Within DFT (r2SCAN), Cs<sub>2</sub>Te<sub>5</sub> (space group Cmcm) is found to have a unit cell volume of 1221 Å³ and a number of atoms in the cell of 28.

Within rSCAN, Pb<sub>3</sub>SeTe<sub>2</sub> (space group P-3m1) is found to have a volume of the unit cell (6 atoms) of 197.0 Å³.

Within DFT (r2SCAN), ZnSiO<sub>3</sub> (space group P2<sub>1</sub>) is found to have a conventional cell volume (20 atoms) of 262.0 Å³.

IrNi<sub>5</sub> (space group C2/m) was studied in DFT (r2SCAN), where its unit cell volume (12 atoms) equals 135.5 Å³ and its volume per atom equals 11.29 Å³.

AcTe<sub>3</sub> (space group Cmcm) was studied in vdW-DF-cx, where its unit cell volume equals 533.6 Å³, its number of formula units Z equals 4 and its volume per atom equals 33.35 Å³.

Within DFT (r2SCAN), BeMg2Zn2Te5 (space group R3m) is found to have a volume of the conventional unit cell (hexagonal axes) of 880.7 Å³ and a number of atoms in the cell of 30.

Within DFT (r2SCAN), RhRu<sub>3</sub>Sr<sub>2</sub>Si<sub>4</sub> (space group P-4m2) is found to have a volume of the unit cell (Z = 1) of 182.4 Å³ and a volume per atom of 18.24 Å³.

Within PET-OMAD-S (machine-learned potential), SbGaS<sub>2</sub>Te (space group Imm2) is found to have a cell volume (20 atoms) of 589.1 Å³ and a volume per atom of 29.45 Å³.

Within r2SCAN+U, V2F5 (space group C2/c) is found to have a unit cell volume (28 atoms) of 351.7 Å³ and a volume per atom of 12.56 Å³.

Ni6SnS2 (space group I4mm) was studied in DFT (r2SCAN), where its cell volume (18 atoms) equals 235.1 Å³.

Within vdW-DF-cx, AlGaAu<sub>2</sub>Se<sub>4</sub> (space group I-42m) is found to have a volume of the conventional unit cell of 398.4 Å³, a number of formula units Z of 2 and a volume per atom of 24.90 Å³.

Within PET-OMat-S (machine-learned potential), VSc<sub>3</sub>KP<sub>4</sub> (space group P-43m) is found to have a cell volume V of 247.9 Å³ and a number of atoms in the cell of 9.

Pb2Cu5O8 (space group Imm2) was studied in DFT (r2SCAN), where its volume of the unit cell (30 atoms) equals 412.2 Å³ and its volume per atom equals 13.74 Å³.

Within SevenNet-0 (machine-learned potential), HfZr2SiO8 (space group I-42m) is found to have a cell volume V (Z = 2) of 261.8 Å³.

WGdSr<sub>2</sub>O<sub>6</sub> (space group C2/m) was studied in r2SCAN+U, where its cell volume V equals 286.0 Å³ and its number of formula units Z equals 2.

Within DFT (r2SCAN), Ba3CaP2Br2 (space group Cm) is found to have a cell volume of 561.6 Å³ and a number of atoms in the cell of 16.

Within DFT (PBE), Co3IrBe4 (space group Cmmm) is found to have a conventional cell volume (Z = 2) of 150.1 Å³.

LiK<sub>2</sub>AsS<sub>4</sub> (space group Fddd) was studied in r2SCAN+rVV10, where its cell volume (64 atoms) equals 1684 Å³.

Within DFT (PBEsol), MgRh2In (space group Fm-3m) is found to have a unit cell volume (Z = 4) of 246.4 Å³.

Within DFT (r2SCAN), ordered Sr<sub>0.25</sub>Ca<sub>0.75</sub>Ag<sub>2</sub> (space group R3m) is found to have a cell volume V (hexagonal axes, 36 atoms) of 812.5 Å³.

Within r2SCAN+rVV10, RbMgMnTe3 (space group P21/m) is found to have a volume of the conventional unit cell of 404.6 Å³ and a number of atoms in the cell of 12.

Within r2SCAN+rVV10, SrPtSb-type PtBaAs is found to have a volume of the conventional unit cell of 76.95 Å³, a number of formula units Z of 1 and a volume per atom of 25.65 Å³.

Within r2SCAN+rVV10, PbGa2Te2Se2 (space group Cccm) is found to have a unit cell volume (Z = 4) of 814.8 Å³.

Ca<sub>47</sub>Ba<sub>24</sub>Si<sub>3</sub>P<sub>46</sub> (space group P31m) was studied in LAK, where its unit cell volume (120 atoms) equals 3755 Å³.

Within DFT-LDA, Bi<sub>2</sub>Pb<sub>2</sub>Te<sub>5</sub> (space group P-3m1) is found to have a unit cell volume of 300.8 Å³ and a number of formula units Z of 1.

Within DFT (PBE), CuO (space group P6<sub>3</sub>mc) is found to have a unit cell volume of 139.0 Å³ and a number of atoms in the cell of 12.

Within DFT (r2SCAN), SnMg<sub>3</sub>Pb<sub>2</sub>S<sub>6</sub> (space group P3m1) is found to have a unit cell volume (12 atoms) of 260.2 Å³.

Al<sub>5</sub>InN<sub>5</sub>As (space group Cm) was studied in PET-OMat-S (machine-learned potential), where its volume of the conventional unit cell (24 atoms) equals 314.0 Å³.

Within DFT (r2SCAN), K<sub>5</sub>Se<sub>3</sub> (space group I4/m) is found to have a unit cell volume of 1009 Å³ and a number of formula units Z of 4.

dolomite-type BaB<sub>2</sub>SnO<sub>6</sub> was studied in DFT (r2SCAN), where its unit cell volume (hexagonal axes, Z = 3) equals 387.5 Å³ and its volume per atom equals 12.92 Å³.

Sr<sub>2</sub>AlPO<sub>8</sub>H<sub>4</sub> (space group I-4) was studied in DFT (r2SCAN), where its cell volume (Z = 2) equals 355.2 Å³.

U2IrC2 (space group I4/mmm) was studied in DFT (PBE), where its unit cell volume equals 151.1 Å³ and its number of atoms in the cell equals 10.